Computed values

1. monoclinic CePrBr₅ (P2₁/m, #11): r2SCAN+rVV10 nearest neighbours (Ce–Br) 2.98 Å, nearest neighbours (Pr–Br) 3.02 Å
2. tetragonal PtCuIn (P4/nmm, #129): DFT-r2SCAN nearest neighbours (Pt–Cu) 2.60 Å, nearest neighbours (Pt–In) 2.75 Å
3. tetragonal Zr₅SnSi₂ (I4/mcm, #140): DFT-r2SCAN nearest neighbours (Si–Si) 2.58 Å, nearest neighbours (Zr–Si) 2.76 Å, nearest neighbours (Zr–Sn) 3.00 Å
4. tetragonal FrBa₂Cr₂F₁₁ (I4/mmm, #139): r2SCAN+U nearest neighbours (Cr–F) 1.90 Å, nearest neighbours (Ba–F) 2.77 Å, nearest neighbours (Fr–F) 3.15 Å